First-principles data

Within r2SCAN+rVV10, Au3SnBi2 (Cmcm) is found to have a reflectance (450 nm) of 62 %, a reflectance (550 nm) of 66 %, a reflectance (633 nm) of 69 % and a reflectance (650 nm) of 70 %.
YRh₂Al₅ (Immm) was studied in r2SCAN, where its reflectance (450 nm) equals 55 %, its reflectance (550 nm) equals 57 %, its reflectance (633 nm) equals 56 % and its reflectance (650 nm) equals 57 %.
HfNi5As (P4/mmm) was studied in r2SCAN, where its reflectance (450 nm) equals 55 %, its reflectance (550 nm) equals 60 %, its reflectance (633 nm) equals 59 % and its reflectance (650 nm) equals 58 %.
Within r2SCAN, BaAgZn₂ (R3m) is found to have a reflectance (450 nm) of 35 %, a reflectance (550 nm) of 67 %, a reflectance (633 nm) of 71 % and a reflectance (650 nm) of 71 %.
Within r2SCAN, La₈RhAg₂ (C2/m) is found to have a reflectance (450 nm) of 57 %, a reflectance (550 nm) of 64 %, a reflectance (633 nm) of 66 % and a reflectance (650 nm) of 67 %.
Within r2SCAN+rVV10, CsNa₂Te₂ (P2₁/m) is found to have a reflectance (450 nm) of 21 %, a reflectance (550 nm) of 16 %, a reflectance (633 nm) of 13 % and a reflectance (650 nm) of 13 %.
Within r2SCAN, Y₃Cu₄Sn₂Si₂ (Immm) is found to have a reflectance (450 nm) of 49 %, a reflectance (550 nm) of 49 %, a reflectance (633 nm) of 52 % and a reflectance (650 nm) of 52 %.
Within r2SCAN, AuAlBi (P4/nmm) is found to have a reflectance (450 nm) of 71 %, a reflectance (550 nm) of 66 %, a reflectance (633 nm) of 71 % and a reflectance (650 nm) of 71 %.
Within r2SCAN, NaCl-type TbS is found to have a reflectance (450 nm) of 49 %, a reflectance (550 nm) of 81 %, a reflectance (633 nm) of 88 % and a reflectance (650 nm) of 89 %.
C₁₆H₆CuN₈ (P1̄) was studied in r2SCAN+rVV10, where its reflectance (450 nm) equals 9 %, its reflectance (550 nm) equals 10 %, its reflectance (633 nm) equals 11 % and its reflectance (650 nm) equals 11 %.
Within r2SCAN, VRh₂Ir (Amm2) is found to have a reflectance (450 nm) of 72 %, a reflectance (550 nm) of 72 %, a reflectance (633 nm) of 69 % and a reflectance (650 nm) of 69 %.
Within r2SCAN, Ca₃Zn₂Ga₃ (Cmcm) is found to have a reflectance (450 nm) of 56 %, a reflectance (550 nm) of 56 %, a reflectance (633 nm) of 61 % and a reflectance (650 nm) of 62 %.
Within r2SCAN, Nb₃Be₂ (P4/mbm) is found to have a reflectance (450 nm) of 50 %, a reflectance (550 nm) of 52 %, a reflectance (633 nm) of 53 % and a reflectance (650 nm) of 54 %.
MgRu₄Sn₃ (I4/mmm) was studied in r2SCAN, where its reflectance (450 nm) equals 42 %, its reflectance (550 nm) equals 50 %, its reflectance (633 nm) equals 44 % and its reflectance (650 nm) equals 43 %.
Within r2SCAN, Ru2VGa (Fm-3m) is found to have a reflectance (450 nm) of 69 %, a reflectance (550 nm) of 65 %, a reflectance (633 nm) of 64 % and a reflectance (650 nm) of 63 %.
MnAu3Zn4 (I4/mmm) was studied in r2SCAN, where its reflectance (450 nm) equals 63 %, its reflectance (550 nm) equals 56 %, its reflectance (633 nm) equals 58 % and its reflectance (650 nm) equals 60 %.
Ba₂CaIn₂Bi₄ (C2/m) was studied in r2SCAN+rVV10, where its reflectance (450 nm) equals 48 %, its reflectance (550 nm) equals 43 %, its reflectance (633 nm) equals 43 % and its reflectance (650 nm) equals 43 %.
Within r2SCAN, SrCaAgZn (F4̄3m) is found to have a reflectance (450 nm) of 50 %, a reflectance (550 nm) of 34 %, a reflectance (633 nm) of 52 % and a reflectance (650 nm) of 57 %.
SrCa₂YAu₄ (R3̄m) was studied in r2SCAN, where its reflectance (450 nm) equals 34 %, its reflectance (550 nm) equals 40 %, its reflectance (633 nm) equals 64 % and its reflectance (650 nm) equals 67 %.
Within r2SCAN, Ti₄GaC₂Bi (P6̄m2) is found to have a reflectance (450 nm) of 42 %, a reflectance (550 nm) of 50 %, a reflectance (633 nm) of 55 % and a reflectance (650 nm) of 56 %.
ZrFe₄Au (F4̄3m) was studied in r2SCAN, where its reflectance (450 nm) equals 53 %, its reflectance (550 nm) equals 60 %, its reflectance (633 nm) equals 62 % and its reflectance (650 nm) equals 62 %.
Within r2SCAN, Fe₂Al (I4₁/amd) is found to have a reflectance (450 nm) of 50 %, a reflectance (550 nm) of 54 %, a reflectance (633 nm) of 60 % and a reflectance (650 nm) of 61 %.
Within r2SCAN, YAg₃Zn₈ (P3m1) is found to have a reflectance (450 nm) of 62 %, a reflectance (550 nm) of 65 %, a reflectance (633 nm) of 70 % and a reflectance (650 nm) of 70 %.
Within r2SCAN, Sc₂CoNiGa₁₀ (P4/mmm) is found to have a reflectance (450 nm) of 61 %, a reflectance (550 nm) of 56 %, a reflectance (633 nm) of 57 % and a reflectance (650 nm) of 57 %.
Nb₂Pd₉Au (P4/mmm) was studied in r2SCAN, where its reflectance (450 nm) equals 61 %, its reflectance (550 nm) equals 65 %, its reflectance (633 nm) equals 65 % and its reflectance (650 nm) equals 65 %.
Within r2SCAN, La2MgCu2 (P4/mbm) is found to have a reflectance (450 nm) of 45 %, a reflectance (550 nm) of 51 %, a reflectance (633 nm) of 60 % and a reflectance (650 nm) of 63 %.
BaNiIrSi₂ (I4̄m2) was studied in r2SCAN, where its reflectance (450 nm) equals 36 %, its reflectance (550 nm) equals 47 %, its reflectance (633 nm) equals 56 % and its reflectance (650 nm) equals 57 %.
Within r2SCAN, Ru₃Ga₂Ge (Cmmm) is found to have a reflectance (450 nm) of 47 %, a reflectance (550 nm) of 39 %, a reflectance (633 nm) of 29 % and a reflectance (650 nm) of 27 %.
Ta₆NbRu₂ (C2/m) was studied in r2SCAN, where its reflectance (450 nm) equals 58 %, its reflectance (550 nm) equals 61 %, its reflectance (633 nm) equals 61 % and its reflectance (650 nm) equals 62 %.
MgNb₄Rh₅ (P4/mmm) was studied in r2SCAN, where its reflectance (450 nm) equals 57 %, its reflectance (550 nm) equals 63 %, its reflectance (633 nm) equals 62 % and its reflectance (650 nm) equals 61 %.
Within r2SCAN, La₆Mg₂FeCo (R3m) is found to have a reflectance (450 nm) of 47 %, a reflectance (550 nm) of 56 %, a reflectance (633 nm) of 52 % and a reflectance (650 nm) of 52 %.
MgHfZnSn (Pmmm) was studied in r2SCAN, where its reflectance (450 nm) equals 53 %, its reflectance (550 nm) equals 53 %, its reflectance (633 nm) equals 53 % and its reflectance (650 nm) equals 52 %.